First-principles data

Calculations on Sr3CaSn2O8 (Pm) with vdW-DF3-opt1 yield an E$_{mix}$ (ref. Ca$_{2}$SnO$_{4}$ and Sr$_{2}$SnO$_{4}$, both Pbam) of 6.543 meV per atom.